DFT results

[r²SCAN+rVV10] Li2SiO3(100) (lithium metasilicate structure) covered by Zn(0001) (remark: this method failed a lab check: a work of adhesion's change between two substrates): work of separation = 0.44 J/m², work of adhesion (at most twice the metal's surface energy) = 0.44 J/m², contact angle = 104 degrees
[r²SCAN] β-Gd2B4O9, (10-1) surface plane: surface ionization energy = 7.23 eV
[r²SCAN] CaFe2O4 (R-3m), (0001) surface: surface ionization energy = 5.53 eV
[r²SCAN+rVV10 shifted to the HSE06 gap] ScAgSrTe3 (Pnma): refractive index at long wavelengths = 2.98, electronic permittivity = 8.89, refractive index at 589 nm = 3.58, birefringence at long wavelengths = 0.085, birefringence at 589 nm = 0.249, onset of direct absorption at 1 per μm = 1.53 eV